{"formula": "orthorhombic TaZrLa₂Ge₂", "sg": "Immm", "xc": "BEEF-vdW", "ΔE_f [eV/atom]": -0.5}
{"formula": "NiGaIO6", "sg": "P-31c", "xc": "r²SCAN", "magnitude of C_Q(Ga) [MHz]": 11.5, "max. NQR freq. (Ga) [MHz]": 5.76, "EFG tensor eigenvalue V_zz for I [×10²¹ V/m²]": 2.07, "iodine electric field gradient (EFG) asymmetry parameter": 0.00, "magnitude of C_Q(I) [MHz]": 34.5, "max. NQR freq. (I) [MHz]": 10.3}
{"formula": "orthorhombic SrRa₃Se₄", "sg": "Cmmm", "xc": "GGA-PBEsol", "lowest optical phonon frequency at Γ (imaginary shown as negative) [cm^-1]": 42.86, "mean clamped-ion dielectric constant": 5.387, "n_∞ (orientational average)": 2.321}
{"formula": "beta-Si₃N₄", "case": "defect pair of hafnium incorporated on the silicon sublattice and antisite silicon on the nitrogen sublattice", "xc": "r²SCAN", "remark": "Hf_Si–Si_N(+4) may not be converged; Hf_Si–Si_N(+3) may not be converged", "(3+/4+) transition level above the valence band [eV]": -0.08}
{"formula": "hexagonal ZnMo₄GeC₂", "sg": "P6̄m2", "xc": "r²SCAN", "volume-normalized absorption cross section of a small nanosphere in water (400–700 nm) [μm²/μm³]": 12, "volume-normalized absorption cross section of a small nanosphere in water (700–1350 nm) [μm²/μm³]": 4.3}
{"formula": "trigonal InAgAu", "sg": "P3m1", "xc": "r²SCAN", "remark": "doubtful", "mean density of states in a window of roughly ±0.4 eV centred on E_F [states/eV per atom]": 0.274}
{"formula": "hexagonal Ni₃Y₂Si", "sg": "P6₃/mmc", "xc": "r²SCAN", "reflectivity for light of wavelength 450 nm [%]": 53, "reflectivity for light of wavelength 550 nm [%]": 53, "reflectivity for light of wavelength 633 nm [%]": 53, "reflectivity for light of wavelength 650 nm [%]": 53}
{"formula": "a-Ta₀.₉La₀.₁O₂.₄/4H-SiC gate stack", "xc": "r2SCAN with hybrid band edges", "remark": "a learned potential made the glass", "valence-edge offset (barrier for holes from 4H-SiC into Ta₀.₉La₀.₁O₂.₄) [eV]": 2.033}
{"formula": "tetragonal CuPt₄Pd", "sg": "P4/mmm", "xc": "r²SCAN", "worst-axis resistivity scaling figure of merit ρ_0 × λ [×10⁻¹⁶ Ω m²]": 8.07, "spin polarization of the current [%]": 6}
{"formula": "hexagonal CuYP", "sg": "P6̄m2", "xc": "optPBE-vdW", "lowest optical phonon frequency at Γ (imaginary shown as negative) [cm^-1]": 126.3}
{"formula": "tetragonal AlCuTeO₆", "sg": "P4₂nm", "case": "(101) surface plane, O-terminated, with Al beneath and, on the other side, O-terminated, with Cu, O, O and Te beneath", "xc": "r²SCAN", "mean surface excess energy per unit area [J m⁻²]": 1.33, "energy of the lowest unoccupied surface state below the CBM [eV]": 0.46, "azimuthally averaged mean surface stress (tensile > 0) [N/m]": -0.8}
{"formula": "triclinic RuHF₆", "sg": "P1̄", "xc": "r2SCAN+rVV10", "EFG tensor eigenvalue V_zz for Ru [×10²¹ V/m²]": 18.8, "ruthenium electric field gradient (EFG) asymmetry parameter": 0.02, "magnitude of C_Q(Ru) [MHz]": 209, "max. NQR freq. (Ru) [MHz]": 62.8, "EFG tensor eigenvalue V_zz for H [×10²¹ V/m²]": 0.97, "hydrogen electric field gradient (EFG) asymmetry parameter": 0.27}
{"formula": "CaCuP2", "sg": "Fmm2", "xc": "r²SCAN", "DOS(E_F) [per eV per atom]": 0.42}
{"formula": "monoclinic GaCoTlF₆", "sg": "C2", "xc": "r2SCAN+U", "EFG tensor eigenvalue V_zz for Tl [×10²¹ V/m²]": -7.10, "thallium electric field gradient (EFG) asymmetry parameter": 0.02, "EFG tensor eigenvalue V_zz for Co [×10²¹ V/m²]": 9.12, "cobalt electric field gradient (EFG) asymmetry parameter": 0.15, "magnitude of C_Q(Co) [MHz]": 92.6, "max. NQR freq. (Co) [MHz]": 19.8}
{"formula": "trigonal InSiTe₃", "sg": "P3̄1m", "case": "free holes", "xc": "PBEsol on HSE06 bands with spin–orbit coupling", "charge-carrier drift mobility μ at a temperature of 300 K [cm²/(V s)]": 230, "weighted mobility (T = 300 K) [cm²/(V s)]": 51, "diffusivity at 300 K [cm²/s]": 5.9, "momentum relaxation time at 300 K [fs]": 40, "percent of resistivity from LA and TA phonons (rounded to the nearest 5%)": 5, "conductivity mass (300 K) [m_0]": 0.31}
{"formula": "hexagonal VMo₃S₈", "sg": "P6̄m2", "case": "+0.75% biaxial strain in the (0001) plane", "xc": "MS-B86bl", "mean density of states in a window of roughly ±0.4 eV centred on E_F [states/eV per atom]": 0.104, "spin polarization ratio near the Fermi energy [%]": -46.63, "maximum local spin moment [μB]": 0.977}
{"formula": "monoclinic AlSc", "sg": "P2₁/m", "xc": "PET-OMat-S (machine-learned potential)", "maximum zone-centre vibrational frequency of the computational cell [cm^-1]": 333.1}
{"formula": "trigonal RbCrS₂O₈", "sg": "P3̄", "case": "at 300 K", "xc": "r2SCAN+U", "90% quantile of the κ_L-weighted phonon frequency distribution [cm^-1]": 327}
{"formula": "rhombohedral ordered CdTe₀.₂₅Se₀.₇₅", "sg": "R3m", "xc": "r2SCAN+rVV10", "m_h (∥ ab) [m_0]": 0.52}
{"formula": "H4GeNCl3", "sg": "R3", "xc": "G0W0+BSE", "lowest direct exciton binding energy [eV]": 0.652, "photon energy of the first optically allowed exciton resonance [eV]": 4.409, "RI at 589 nm (incl. excitons)": 1.837}
{"formula": "monoclinic FrRbO₄", "sg": "C2/m", "xc": "r²SCAN", "average QTAIM atomic volume of Fr [Å³]": 39.5, "average QTAIM atomic volume of Rb [Å³]": 26.3, "average QTAIM atomic volume of O [Å³]": 17.1}
{"formula": "tetragonal GaRhNiLaSb", "sg": "P4/nmm", "xc": "r²SCAN", "ΔE_f [eV/atom]": -0.8}
{"formula": "cubic Y₂SrS₄", "sg": "Fd3̄m", "xc": "r2SCAN+rVV10", "energy separation ΔE to the next valence band [eV]": 0.00}
{"formula": "TiTc (100)/CdTe (100)", "xc": "r2SCAN+rVV10", "remark": "this method failed a lab check: work of separation", "interfacial work of separation [J m⁻²]": 2.51}